At the r2SCAN level, Cs<sub>2</sub>Np<sub>2</sub>O<sub>7</sub> [C2/m] shows an E<sub>hull</sub> of 0.0 meV atom⁻¹, an E<sub>coh</sub> of 5.57 eV per atom, a volumetric mass density of 6.61 g/cm³ and a formation energy with SOC of -2.878 eV per atom.

According to HSE06+SOC, BaAg<sub>2</sub>SiTe<sub>3</sub>Se [P1] has a thermoelectric power of the undoped crystal along its lowest-resistivity direction at 300 K of 231 μV/K, a thermoelectric power of the undoped crystal along its lowest-resistivity direction at 600 K of 131 μV/K, a thermoelectric power of the undoped crystal along its lowest-resistivity direction at 900 K of 97 μV/K, a thermoelectric power of the undoped crystal along its second-best conducting axis at 300 K of 117 μV/K, a thermoelectric power of the undoped crystal along its second-best conducting axis at 600 K of 64 μV/K and a thermoelectric power of the undoped crystal along its second-best conducting axis at 900 K of 45 μV/K.

According to HSE06, C<sub>14</sub>H<sub>10</sub>CdN<sub>12</sub>S<sub>2</sub> [P2<sub>1</sub>/c] has a theoretical band gap of 3.2 eV.

At the r2SCAN level, Ca<sub>3</sub>AgAu<sub>2</sub> [Cmmm] shows a principal EFG component V<sub>zz</sub> at the Ag site of -1.17 ×10²¹ V/m² and an EFG asymmetry parameter η at the Ag site of 0.52.

At the r2SCAN level, Er5Ir4Si10 [P4/mbm] shows a d<sub>NN</sub>(Si–Si) of 2.35 Å, a nearest-neighbour Ir–Si distance of 2.37 Å and a nearest-neighbour Er–Si distance of 2.85 Å.

At the r2SCAN+rVV10 level, emplectite (BiCuS<sub>2</sub>) (at 300 K) shows a median MFP of heat-carrying phonons of 68 nm, a median speed of heat-carrying phonons of 1.6 km/s and a median τ<sub>ph</sub> (heat carriers) of 36 ps.

According to r2SCAN, Mg<sub>3</sub>Pd [P6<sub>3</sub>/mmc] has a σ<sub>abs</sub>/V for a small spherical nanoparticle in water at λ = 400–700 nm of 27 μm²/μm³ and a σ<sub>abs</sub>/V for a small spherical nanoparticle in water at λ = 700–1350 nm of 2.6 μm²/μm³.

According to r2SCAN, ZnSnP<sub>14</sub> [Pnma] has a ratio of bulk modulus to shear modulus of 1.37, a longitudinal sound velocity of 4.40 km/s, a shear sound velocity of 2.68 km/s, an average speed of sound of 2.96 km/s, a Debye temperature T<sub>D</sub> of 318 K and a glass limit of κ<sub>lat</sub> of 0.71 W m⁻¹ K⁻¹.

According to r2SCAN, ordered Sr<sub>0.5</sub>Ca<sub>0.5</sub>Ga<sub>2</sub> [Imm2] has a real part of the dielectric function at 633 nm of 9.5 and an imaginary permittivity ε″ at 633 nm of 26.

At the r2SCAN+rVV10 level, melt-quenched amorphous Se-Ge-Te (31 at.% Ge and 16 at.% Te, balance Se) (remark: a learned potential made the glass; its conductivities tend to be high) shows a Cahill-Watson-Pohl minimum thermal conductivity at T = 300 K of 0.27 W m⁻¹ K⁻¹, a high-temperature limit of the Cahill-Pohl minimum thermal conductivity of 0.27 W m⁻¹ K⁻¹, a longitudinal sound velocity of 2.33 km/s and a transverse speed of sound of 1.27 km/s.

According to r2SCAN+U shifted to the HSE06 gap, Ba<sub>6</sub>ZnMn<sub>2</sub>Cl<sub>6</sub>F<sub>12</sub> [P-3] has a refractive index in the long-wavelength limit of 1.67, an ion-clamped dielectric constant of 2.77, a real refractive index (589 nm) of 1.68, a long-wavelength refractive-index anisotropy of 0.003, an optical birefringence at 589 nm of 0.003 and an Abbe number V<sub>d</sub> of 59.

At the r2SCAN level, Ba<sub>2</sub>Pd<sub>5</sub>Au<sub>5</sub> [Pmmm] shows a nearest-neighbour Pd–Au distance of 2.74 Å, a d<sub>NN</sub>(Au–Au) of 2.80 Å and a nearest-neighbour Ba–Au distance of 3.23 Å.